At the HISS level, Nb2Mn3Rh (P63/mmc) (remark: doubtful: it relaxed to a cell whose proportions differ from the given one's by over 8%) shows a density of states within about 0.4 eV of the Fermi level of 0.477 states/eV per atom.

At the AM05 level, CrPt3 (I4/mmm) (spins parallel) shows a density of states within about 0.4 eV of the Fermi level of 1.109 states/eV per atom, a spin polarisation near the Fermi level of 43.94 % and a largest spin moment on one atom of 2.195 μB. Measurements on CrPt3 (Pm-3m) find an ordered moment of 2.22 μB (for Cr, 300 K, ordered alloy).

According to PBEsol+SOC, PuIn2 (Cmmm) (+2.25% biaxial strain in the (100) plane, other dimensions held) (remark: not the ground state) has a density of states within about 0.4 eV of the Fermi level of 1.998 states/eV per atom, a largest spin moment on one atom of 4.795 μB and a largest orbital moment on one atom, in size of 2.422 μB.

At the r²SCAN level, a neutral Ti-on-V antisite in TiVO3 (R32) (40-atom cell) (remark: not the ground state) shows a density of states within about 0.4 eV of the Fermi level of 0.271 states/eV per atom, a spin polarisation near the Fermi level of -35.32 %, a net spin moment of the cell of 13 μB and a largest spin moment on one atom of 1.837 μB.

At the r²SCAN level, La4SeS3 (Pm-3m) shows a density of states within about 0.4 eV of the Fermi level of 0.513 states/eV per atom, a highest zone-centre vibration of the computed cell of 241.6 cm⁻¹ and an energy of mixing from LaS and LaSe in the Fm-3m structure of 15.21 meV/atom.

According to GGA-PBEsol, a neutral magnesium-site vacancy (site 3 of 4) in Mg3Y2 (P4/mmm) (40-atom cell) has a density of states within about 0.4 eV of the Fermi level of 0.890 states/eV per atom.

According to LDA, MgIr2C6 (Cmmm) has a density of states within about 0.4 eV of the Fermi level of 0.587 states/eV per atom.

According to HSE, BaRh2Zn (C2/m) has a density of states within about 0.4 eV of the Fermi level of 0.366 states/eV per atom.

According to LDA, an arsenic-on-sulfur substitution in Cu3SbS4 (P-43m) (25% As) has a density of states within about 0.4 eV of the Fermi level of 0.436 states/eV per atom.

At the HSE level, Cu substituting for Pd (13-fold site) in Pd6Al5 (C2/m) (1 in 18) shows a density of states within about 0.4 eV of the Fermi level of 0.289 states/eV per atom.

At the GFN1-xTB (tight binding) level, NbSe2 (niobium diselenide) (P63mc) shows a density of states within about 0.4 eV of the Fermi level of 1.121 states/eV per atom.

At the MS-PBEl level, Ti2BiSb (P21) shows a density of states within about 0.4 eV of the Fermi level of 0.617 states/eV per atom.

According to r²SCAN, Hf2V6SiGe3 (C2) (on the lattice of Hf2Ta6SiGe3) has a density of states within about 0.4 eV of the Fermi level of 0.914 states/eV per atom.

According to LDA, MnZnSnSe4 (Imma) has a density of states within about 0.4 eV of the Fermi level of 0.329 states/eV per atom, a spin polarisation near the Fermi level of 36.23 % and a largest spin moment on one atom of 4.437 μB.

At the LDA level, C15 ZrMn2 (Fd-3m) shows a density of states within about 0.4 eV of the Fermi level of 1.373 states/eV per atom, a spin polarisation near the Fermi level of 10.28 % and a largest spin moment on one atom of 0.418 μB.

At the v2-sregTM level, CaMg3Bi3 (R-3) shows a density of states within about 0.4 eV of the Fermi level of 0.508 states/eV per atom.

According to WC, PdF2 (palladium(II) fluoride) (Pa-3) has a density of states within about 0.4 eV of the Fermi level of 0.722 states/eV per atom.

At the GGA-PBEsol level, MoSSe (Pnma) shows a density of states within about 0.4 eV of the Fermi level of 0.420 states/eV per atom, a shear modulus (Hill average) of 73.24 GPa, a Young's modulus (Hill average) of 183.6 GPa, a Poisson's ratio (Hill average) of 0.253, a longitudinal speed of sound in a polycrystal of 5.720 km/s and a transverse speed of sound in a polycrystal of 3.289 km/s.

According to HSE12, Ge substituting for Bi in La3BiO (R-3m) (1 in 7) has a density of states within about 0.4 eV of the Fermi level of 0.765 states/eV per atom.

At the vdW-DF3-opt2 level, a bismuth-on-germanium substitution (5-fold site) in ZrNi2Ge3 (I4/mmm) (1 in 12) shows a density of states within about 0.4 eV of the Fermi level of 0.444 states/eV per atom.

According to HSEsol, GeSb3 (R-3m) (remark: doubtful) has a density of states within about 0.4 eV of the Fermi level of 0.350 states/eV per atom and an energy of mixing from Sb and Ge in the R-3m structure of 42.53 meV/atom.

At the r2SCAN+SOC level, ScInTe2 (C2/m) shows a density of states within about 0.4 eV of the Fermi level of 0.338 states/eV per atom.

According to r2SCAN+D3(BJ)-ATM, LaScZn8Ga4 (C2/m) has a density of states within about 0.4 eV of the Fermi level of 0.288 states/eV per atom and an energy of mixing from ScZn4Ga2 and LaZn4Ga2 in the Cmmm structure of 16.29 meV/atom.

At the GGA-PBEsol level, AgAu5In4Sb4 (P-1) (at 1.5 GPa) shows a density of states within about 0.4 eV of the Fermi level of 0.374 states/eV per atom.